Task: estimate the a test of r2SCAN+U's magnetic order (no splitting calculated) result for MnFeF6 in P1.
Answer: average altermagnetic spin splitting (HSE06) 0.000 eV

Q: What does r²SCAN give for Sm2ZnS2O14Te2 in P-1, No. 2?
A: The mh at 2° to [100] is 1.9 m₀ and the effective mass of holes at 16° to the c-axis is 46 m₀.

Q: What does r²SCAN give for GaZnON in Pca21, No. 29?
A: The E_hull is 10 meV per atom, the cohesive energy Ec is 4.13 eV atom⁻¹ and the mass density is 5.91 g/cm^3.

Task: estimate the r2SCAN+DMFT at 600 K with a fixed double counting result for ZrIrAl5 in P4/mmm.
Answer: proportion of states on the magnetic ions at the poorer edge of the DMFT band gap, defined as 0 if the gap is absent or set by a broad band 0.00 %

Q: What does r2SCAN+rVV10 give for the (103) facet of CdBiO2Br in P4mm, No. 99?
A: The surface energy σ is 0.57 J/m2.

Q: What does r²SCAN give for Nb4Mo3Re in Pmmm?
A: The electronic density of states N(EF) with SO coupling is 0.53 per eV per atom.

Task: estimate the r²SCAN result for PbSc2Te4 (lead scandium telluride) in C2/m, No. 12.
Answer: mean atomic volume 33.3 A^3/atom

Task: estimate the r²SCAN result for Sr2AmTaO6 (strontium americium tantalum oxide) in P21/c, No. 14.
Answer: CBM effective mass 4.70 m₀